Simulation summary

Calculations on AuAg4In (Pm) with r2SCAN meta-GGA yield a volume of the conventional unit cell of 108.5 Å³ and a number of atoms in the cell of 6. With r2SCAN meta-GGA, we obtain for CaMnIrP2 (I-4m2) a volume of the conventional unit cell of 159.5 Å³, a number of atoms in the cell of 10 and a volume per atom of 15.95 Å³. Calculations on ScCo2Ge (Fm-3m) with r2SCAN meta-GGA yield a volume of the conventional unit cell of 210.6 Å³ and a number of formula units Z of 4. With LAK, we obtain for AlAs2In3Sb2 (P3m1) a volume of the conventional unit cell of 255.9 Å³ and a number of formula units Z of 1. Calculations on Te4As3PS2 (Cm) with r2SCAN+D3(BJ) yield a volume of the conventional unit cell (Z = 2) of 510.2 Å³. Calculations on ordered Cs1.5Li0.5AgBi (C2/m) with r2SCAN+rVV10 yield a volume of the conventional unit cell of 610.6 Å³ and a number of atoms in the cell of 16. With r2SCAN meta-GGA, we obtain for Co3Fe3Hf2Si4 (P6/mmm) a volume of the conventional unit cell of 153.8 Å³, a number of atoms in the cell of 12 and a volume per atom of 12.82 Å³. Calculations on ordered Hf0.5Zr0.5CrMo (Imm2) with HSE03 yield a volume of the conventional unit cell (12 atoms) of 195.6 Å³ and a volume per atom of 16.30 Å³.